{"compound": "ZrZn", "space_group": "Pm-3m", "system": "(100) surface", "method": "r²SCAN", "remark": "on the Zr side of (100), with the saddle 0.83 eV below the gas", "kinetic barrier to dissociative adsorption of NH3 gas with the r2SCAN meta-GGA [eV]": 0.00}